First-principles data

| compound | space group | case | method | RPBE energy relative to the lower-energy structure reported for its trial [meV per atom] |
|---|---|---|---|---|
| BaSe | No. 221 | compare: structure | RPBE against the same structure relaxed again | 229 |